First-principles data

hybrid DFT (HSE06) predicts that TaRuCoAl (Pmmm) has a magnetic moment of 0.27 μB/atom.

r2SCAN+SOC predicts that holes in La3BiO4Se3 (Amm2) has a Seebeck coefficient at 300 K (doping 1e+18 per cm³) of 562 μV/K, a Seebeck coefficient at 300 K (doping 1e+19 per cm³) of 366 μV/K, a Seebeck coefficient at 300 K (doping 1e+20 per cm³) of 184 μV/K and a Seebeck coefficient at 300 K (doping 1e+21 per cm³) of 98 μV/K.